tetragonal Cs4Sn3I2Br10 in P4/m by r²SCAN+rVV10 => ΔE_f -1.32 eV per atom